Computed values

1. Cs2LaInBr6 in P2_1/c, monoclinic: r2SCAN+rVV10 shifted to the HSE06 gap principal refractive index at 589 nm (7° from a) 1.90, refractive index n for 589 nm light polarised almost normal to the a–b plane 1.93, RI at 589 nm (along b) 1.93
2. TiVAs2 in P-3m1, trigonal: r²SCAN compression modulus 107 GPa